DFT results

V(100) on V3B4(001) / r2SCAN+rVV10 / interfacial work of separation 7.15 J/m² / minimum atom–atom distance between film and substrate 2.30 angstrom / contact potential difference -0.248 eV